1. P3$_1$21 GeO$_2$ (01$\bar{1}$1) deposited on P3$_1$21 Te (10$\bar{1}$0), fit 2: r2SCAN+rVV10 shortest nearest-neighbour distance across the interface 1.96 Å
2. P$\bar{6}$2m Pt$_2$Ge (10$\bar{1}$1) deposited on Pnma Sb$_2$Se$_3$ (100): r2SCAN+rVV10 shortest nearest-neighbour distance across the interface 2.43 Å, interfacial dipole shift 0.37 eV
3. I4$_1$md TaAs (001) deposited on F$\bar{4}$3m GaP (100): r2SCAN+rVV10 shortest nearest-neighbour distance across the interface 2.38 Å
4. I4/mcm Mo$_5$Si$_3$ (110) deposited on I23 Bi$_{12}$GeO$_{20}$ (100): r2SCAN+rVV10 shortest nearest-neighbour distance across the interface 1.70 Å, interfacial dipole shift 0.36 eV